First-principles data

niobium tin carbide Nb3SnC2 (space group P6_3/mmc)
functional: r2SCAN meta-GGA
unit cell volume: 170.8 Å³
number of atoms in the cell: 12

ZnGeF4 (space group P2_1/c)
functional: r2SCAN meta-GGA
unit cell volume: 691.7 Å³
number of formula units Z: 8

Co-Ni-Pt compound CoNiPt2 (space group P4/mmm)
functional: r2SCAN meta-GGA
unit cell volume (Z = 1): 52.88 Å³

rubidium actinium gold sulfide Rb3Ac2AuS4 (space group P2/m)
functional: r2SCAN meta-GGA
unit cell volume (40 atoms): 1386 Å³

BaMgAg (space group Fmmm)
functional: DFT (PBEsol)
unit cell volume (24 atoms): 722.9 Å³
volume per atom: 30.12 Å³

ruthenium zinc nickel phosphide Ru4Zn3NiP4 (space group P-43m)
functional: r²SCAN+rVV10
unit cell volume: 166.5 Å³
number of atoms in the cell: 12

beryllium zinc telluride BeZnTe2 (space group Pmc2_1)
functional: HSE06 hybrid DFT
unit cell volume: 204.1 Å³
number of atoms in the cell: 8

osmium selenide Os2Se5 (space group C2/m)
functional: MACE-MPA-0 (machine-learned potential)
unit cell volume: 354.2 Å³
number of formula units Z: 2

PtCu2 (space group C2/m)
functional: MEAM (force field)
unit cell volume: 156.0 Å³
number of atoms in the cell: 12

Ag2LiSbTe4 (space group I-42m)
functional: DFT (PBEsol)
unit cell volume (16 atoms): 514.4 Å³
volume per atom: 32.15 Å³

Mo (space group Im-3m)
functional: DFT (PBE)
unit cell volume (2 atoms): 31.63 Å³

vanadium palladium gold sulfide V2PdAuS4 (space group P312)
functional: DFT (PBEsol)
unit cell volume (24 atoms): 378.1 Å³
volume per atom: 15.75 Å³

cesium magnesium chloride Cs3MgCl5 (space group I4/mcm)
functional: SevenNet-l3i5+D3(BJ) (machine-learned potential)
unit cell volume: 1250 Å³
number of atoms in the cell: 36

La2MgGa6 (space group P-3m1)
functional: r2SCAN meta-GGA
unit cell volume (9 atoms): 190.6 Å³

potassium uranium hafnium selenide K2U2HfSe6 (space group C2/m)
functional: r²SCAN+rVV10
unit cell volume: 675.2 Å³
number of atoms in the cell: 22

Cs-Sr-Mg-Bi compound Cs2SrMgBi2 (space group P-4m2)
functional: r2SCAN meta-GGA
unit cell volume: 266.8 Å³
number of atoms in the cell: 6
volume per atom: 44.47 Å³

barium platinum oxide BaPtO3 (space group P6_3/mmc)
functional: r2SCAN meta-GGA
unit cell volume: 153.1 Å³
number of atoms in the cell: 10

vanadium oxide V2O5 (space group Ima2)
functional: r²SCAN+rVV10
unit cell volume (28 atoms): 376.6 Å³

φ-AgIn2 (space group I4/mcm)
functional: HSEsol
unit cell volume: 259.6 Å³
number of formula units Z: 4

GaAlAsBi (space group P3m1)
functional: DFT (PBEsol)
unit cell volume: 108.0 Å³
number of atoms in the cell: 4

dhcp Cu
functional: DFT (PBEsol)
unit cell volume (4 atoms): 45.39 Å³

Ti2NbSi2 (space group P4/mbm)
functional: r2SCAN meta-GGA
unit cell volume (10 atoms): 153.5 Å³

Ga-Al compound GaAl4 (space group Cmcm)
functional: DFT (PBEsol)
unit cell volume: 329.2 Å³
number of formula units Z: 4

Rh-Ir-Pd compound RhIrPd2 (space group R3m)
functional: r2SCAN meta-GGA
unit cell volume (hexagonal axes): 173.0 Å³
number of formula units Z: 3

Ti-Co compound TiCo3 (space group Fm-3m)
functional: DFT (PBEsol)
unit cell volume: 181.7 Å³
number of atoms in the cell: 16

La4Cd2Zn2Sb3PO4 (space group Fmm2)
functional: MACE-MPA-0 (machine-learned potential)
unit cell volume (Z = 4): 1381 Å³

Co8O2(TeO6)(AsO4)2 (space group Cmce)
functional: r²SCAN+U
unit cell volume: 1217 Å³
number of formula units Z: 4

CsAsSeS5 (space group P1)
functional: r²SCAN+rVV10
unit cell volume: 474.2 Å³
number of formula units Z: 2

terbium ruthenium silicide TbRu2Si2 (space group I4/mmm)
functional: r2SCAN meta-GGA
unit cell volume (Z = 2): 165.5 Å³

ruthenium palladium nickel silicide RuPd2NiSi4 (space group Pm)
functional: r2SCAN meta-GGA
unit cell volume: 109.6 Å³
number of formula units Z: 1

radium tungsten oxide Ra3W2O9 (space group P6_3/mmc)
functional: r2SCAN meta-GGA
unit cell volume (Z = 2): 441.0 Å³

TiSn3S4TeSe3 (space group Cm)
functional: r2SCAN meta-GGA
unit cell volume (24 atoms): 613.2 Å³
volume per atom: 25.55 Å³